First-principles data

Within r2SCAN and r2SCAN+rVV10, MgHg2Te3 (space group Cmc21, No. 36) is found to have a largest ωLO among the polar modes of 262 cm⁻¹.

Within DFT-HSE06, Ga on Zr's site next to a vacancy of O in monoclinic ZrO2 (space group P21/c) (remark: the host may rearrange around Ga_Zr(+2)) is found to have a complex binding energy for Fermi level at the host's own trapped hole's level (positive = bound) of 0.50 eV.